Calculated properties

Ni4GeSi3 [P21]; GGA-PBEsol; unit cell volume 194.3 Å³; number of formula units Z 2
Ti3Cu5 [No. 69]; r²SCAN; unit cell volume (Z = 4) 433.0 Å³; volume per atom 13.53 Å³